DFT results

Calculations on AgPtPdB (R3m) with DFT (r2SCAN) yield a mean Bader basin volume V_Bader of Pd of 15.9 Å^3, a mean Bader basin volume V_Bader of Pt of 17.6 Å^3, a mean Bader basin volume V_Bader of Ag of 18.0 Å^3 and a mean Bader basin volume V_Bader of B of 5.8 Å^3.
Calculations on La2CaB10O19 (C2) with DFT (r2SCAN) yield a phonon contribution to the Helmholtz free energy (T = 50 K) of 117 meV/atom, a phonon contribution to the Helmholtz free energy (T = 100 K) of 116 meV/atom, a phonon contribution to the Helmholtz free energy (T = 200 K) of 111 meV/atom, a phonon contribution to the Helmholtz free energy (T = 298 K) of 101 meV/atom, a phonon contribution to the Helmholtz free energy (T = 600 K) of 45 meV/atom and a phonon contribution to the Helmholtz free energy (T = 1000 K) of -77 meV/atom.